First-principles data

HSE run on ReB3 (R-3m) finished: unit cell volume (hexagonal axes, 24 atoms) = 215.6 Å³
GGA-PBEsol run on UAsS (P4/nmm, no. 129) finished: unit cell volume (Z = 2) = 114.5 Å³, volume per atom = 19.09 Å³
r²SCAN run on NaInS2 (R-3m, no. 166) finished: unit cell volume (hexagonal axes) = 250.8 Å³, number of atoms in the cell = 12
HSE run on TlGeP (P3m1, no. 156) finished: unit cell volume (Z = 2) = 155.2 Å³